Simulation summary

Crystal & Method & Remark & Vibrational thermal conductivity at 100 K in the Allen–Feldman model [W/(m K)] & Vibrational thermal conductivity at 150 K in the Allen–Feldman model [W/(m K)] & Vibrational thermal conductivity at 200 K in the Allen–Feldman model [W/(m K)] & Vibrational thermal conductivity at 250 K in the Allen–Feldman model [W/(m K)] & Vibrational thermal conductivity at 400 K in the Allen–Feldman model [W/(m K)] & Vibrational thermal conductivity at 500 K in the Allen–Feldman model [W/(m K)] \\
\hline
amorphous Sb26Ge12S49Se13 & r2SCAN+rVV10 & a learned potential made the glass; this method failed its lab check; its conductivities tend to be low & 0.143 & 0.156 & 0.163 & 0.167 & 0.171 & 0.172 \\
amorphous In50Hf24Zn14Sn12 oxide & r2SCAN+rVV10 & a learned potential made the glass; this method failed its lab check; its conductivities tend to be low & 0.437 & 0.576 & 0.675 & 0.744 & 0.851 & 0.883 \\